Calculated properties

| compound | symmetry | functional | result |
|---|---|---|---|
| CrNiTe₂ (chromium nickel telluride) | P-3m1, trigonal | DFT-PBEsol | unit-cell volume 75.24 Å³; number of formula units Z 1; volume per atom 18.81 Å³ |
| Mg₆SiAl | P4/mmm, tetragonal | r2SCAN+SOC | unit-cell volume (8 atoms) 158.9 Å³; volume per atom 19.87 Å³ |
| intermetallic ScTi | P-6m2, hexagonal | DFT (r2SCAN) | unit-cell volume 41.80 Å³; number of atoms in the cell 2; volume per atom 20.90 Å³ |
| ZnMoN₂ (zinc molybdenum nitride) | P6₃mc, hexagonal | PET-MAD-S 1.6 (machine-learned potential) | unit-cell volume 83.97 Å³; number of atoms in the cell 8 |
| Cs₂PbSe₂O₈ | R-3m, rhombohedral | DFT (LDA) | unit-cell volume (hexagonal axes, 39 atoms) 656.7 Å³ |
| ordered In₀.₅Ga₀.₅Se₀.₇₅Te₀.₂₅ | P3m1, trigonal | PBE+D3(BJ) | unit-cell volume 224.0 Å³; number of atoms in the cell 8 |
| AgInZrTe₄ (silver indium zirconium telluride) | P4₁22, tetragonal | r2SCAN+rVV10 | unit-cell volume (Z = 4) 883.1 Å³; volume per atom 31.54 Å³ |
| IrCuGe₂ (iridium copper germanide) | Pmc2₁, orthorhombic | DFT (r2SCAN) | unit-cell volume 121.7 Å³; number of atoms in the cell 8; volume per atom 15.21 Å³ |
| InGa₃AlAs₃Sb₂ | Cm, monoclinic | DFT-PBEsol | unit-cell volume 1048 Å³; number of formula units Z 4; volume per atom 26.20 Å³ |
| SrCu₄As₂ (strontium copper arsenide) | R-3m, rhombohedral | DFT (r2SCAN) | unit-cell volume (hexagonal axes, Z = 3) 353.4 Å³; volume per atom 16.83 Å³ |
| Hf3Nb2Ga3 | P63/mcm | DFT (r2SCAN) | unit-cell volume 293.3 Å³; number of atoms in the cell 16 |
| CaAu₂Cl₄ (calcium gold chloride) | I4/mcm, tetragonal | hybrid DFT (HSE06) | unit-cell volume 715.4 Å³; number of atoms in the cell 28 |
| Co6O7(OH)5 | P21/m | DFT (r2SCAN) | unit-cell volume (46 atoms) 342.2 Å³ |
| RaGe₇N₁₀ | Pc, monoclinic | DFT (r2SCAN) | unit-cell volume 502.2 Å³; number of formula units Z 2; volume per atom 13.95 Å³ |
| Rb₂Te₂ (rubidium telluride) | P4/mbm, tetragonal | r2SCAN+rVV10 | unit-cell volume 621.0 Å³; number of atoms in the cell 16 |
| Zr₃SnO₈ (zirconium tin oxide) | I-42m, tetragonal | MS-PBEl | unit-cell volume (Z = 2) 278.9 Å³ |
| alpha-BiAsO₄ | - | DFT (r2SCAN) | unit-cell volume 323.5 Å³; number of atoms in the cell 24; volume per atom 13.48 Å³ |
| MoC | P63/mmc | PET-OMAD-S (machine-learned potential) | unit-cell volume 47.05 Å³; number of formula units Z 2 |
| Sr₃PbSe₄ (strontium lead selenide) | Pm-3m, cubic | r2SCAN+rVV10 | unit-cell volume (8 atoms) 240.3 Å³ |
| AlAsO₄ | C222₁, orthorhombic | DFT (r2SCAN) | unit-cell volume 364.1 Å³; number of atoms in the cell 24 |
| AgCuHgSiS₄ | I-4, tetragonal | DFT (r2SCAN) | unit-cell volume 331.2 Å³; number of atoms in the cell 16; volume per atom 20.70 Å³ |
| Ag₂SiS₃ | Cmc2₁, orthorhombic | BEEF-vdW | unit-cell volume 536.9 Å³; number of atoms in the cell 24; volume per atom 22.37 Å³ |
| NiAs-type MgTe | P63/mmc | DFT (r2SCAN) | unit-cell volume (Z = 2) 105.3 Å³ |
| Sc₂Pd₃Ge₂ (scandium palladium germanide) | C2/m, monoclinic | DFT (r2SCAN) | unit-cell volume (Z = 2) 237.4 Å³ |